Crystal & Symmetry & Method & Remark & Energy of the lowest plasmon for the best-conducting or the mean polarisation [eV] \\
\hline
orthorhombic SmTaN2 & Pnma & r2SCAN, for the best-conducting or the mean polarisation & above a zero of ε1 at 2.41 eV that is too damped to count & 3.13 \\